Calculations on Pd$_{2}$Ni$_{2}$TiHf$_{2}$As$_{4}$ (Pm, monoclinic) with r2SCAN yield a plasma frequency ω$_{p}$ of 1.14 eV, an rms electron group velocity at E$_{F}$ of 2.48 ×10⁵ m/s, a ρ$_{0λ}$ product of 102 ×10⁻¹⁶ Ω m², a lowest plasma frequency ω$_{p}$ of 1.02 eV, a highest plasma frequency ω$_{p}$ in any direction of 1.28 eV and a resistivity × MFP along the best axis of 83.3 ×10⁻¹⁶ Ω m².